First-principles data

K2UOs3O12 (No. 5) by DFT (r2SCAN) => convex hull distance ΔE_hull 23 meV atom⁻¹, cohesion energy 5.44 eV/atom, N(E_F) 0.35 per eV per atom, bare Sommerfeld coefficient 14.9 mJ/(mol K²), density ρ 6.46 g/cm³, ΔE_f with SOC -1.818 eV/atom
Cu2Zn8Ga (C2/m) by DFT (r2SCAN) => convex hull distance ΔE_hull 121 meV atom⁻¹, cohesion energy 1.98 eV/atom, N(E_F) 0.19 per eV per atom, bare Sommerfeld coefficient 5.1 mJ/(mol K²), density ρ 7.40 g/cm³
V4Mn2Ga3C3 (No. 15) by DFT (r2SCAN) => convex hull distance ΔE_hull 46 meV atom⁻¹, cohesion energy 5.15 eV/atom, N(E_F) 0.41 per eV per atom, bare Sommerfeld coefficient 11.8 mJ/(mol K²), density ρ 6.59 g/cm³
Ba2Pd6SnSb (C2/m) by DFT (r2SCAN) => convex hull distance ΔE_hull 39 meV atom⁻¹, cohesion energy 4.11 eV/atom, N(E_F) 0.42 per eV per atom, bare Sommerfeld coefficient 9.9 mJ/(mol K²), density ρ 7.97 g/cm³, ΔE_f with SOC -0.660 eV/atom
Y2NiSi2 (C2/m) by DFT (r2SCAN) => convex hull distance ΔE_hull 21 meV atom⁻¹, cohesion energy 5.30 eV/atom, N(E_F) 0.46 per eV per atom, bare Sommerfeld coefficient 5.40 mJ/(mol K²), density ρ 5.14 g/cm³
Co2Ni3Rh2 (No. 12) by DFT (r2SCAN) => convex hull distance ΔE_hull 45 meV atom⁻¹, cohesion energy 4.87 eV/atom, N(E_F) 1.00 per eV per atom, bare Sommerfeld coefficient 16.45 mJ/(mol K²), density ρ 10.08 g/cm³
Hf4CoAg (No. 123) by DFT (r2SCAN) => convex hull distance ΔE_hull 22 meV atom⁻¹, cohesion energy 5.68 eV/atom, N(E_F) 0.54 per eV per atom, bare Sommerfeld coefficient 7.68 mJ/(mol K²), density ρ 12.74 g/cm³, ΔE_f with SOC -0.171 eV/atom
InBi (Cmce) by r2SCAN+rVV10 => convex hull distance ΔE_hull 83 meV atom⁻¹, cohesion energy 2.55 eV/atom, N(E_F) 0.54 per eV per atom, bare Sommerfeld coefficient 2.56 mJ/(mol K²), density ρ 9.29 g/cm³, ΔE_f with SOC 0.038 eV/atom